Simulation summary

[DFT (LDA)] AgLaF₄ (silver lanthanum fluoride) (P4/mmm) (remark: without LO-TO splitting): highest optical phonon frequency at Γ = 386 1/cm
[DFT-r2SCAN] YGaTeO₆ (P3̄1c) (remark: without LO-TO splitting): highest optical phonon frequency at Γ = 751 1/cm
[DFT-r2SCAN] Ca4TaN4 (P-1) (remark: without LO-TO splitting): highest optical phonon frequency at Γ = 787 1/cm
[B3LYP] Ti9Sn4O26 (C2/m) (remark: without LO-TO splitting): highest optical phonon frequency at Γ = 780 1/cm
[DFT-PBEsol] Ag3PS4 (Pmn21), +1.5% biaxial strain in the (001) plane, other dimensions held (remark: without LO-TO splitting): highest optical phonon frequency at Γ = 506 1/cm
[DFT-r2SCAN] VW (Fd-3m), +1.5% biaxial strain in the (111) plane (remark: without LO-TO splitting): highest optical phonon frequency at Γ = 290 1/cm
[HSE06+D3] F (P63/m), at 4 GPa (remark: without LO-TO splitting): highest optical phonon frequency at Γ = 1110 1/cm
[PET-OMat-S (machine-learned potential)] AuSiP₂ (P4̄m2) (remark: without LO-TO splitting): highest optical phonon frequency at Γ = 468 1/cm